Q: What does HSE03 give for Zr2Sb (I4/mmm)?
A: The conventional cell volume is 269.3 Å³ and the number of atoms in the cell is 12.

Q: What does r²SCAN give for MnCoRuAs (P4/nmm)?
A: The conventional cell volume is 101.6 Å³ and the number of atoms in the cell is 8.